WO2 [I41/amd] by DFT (PBEsol) => unit cell volume (Z = 4) 128.5 Å³
Pt<sub>2</sub>InYO<sub>7</sub> [Imma, No. 74] by DFT (PBEsol) => unit cell volume 510.2 Å³, number of formula units Z 4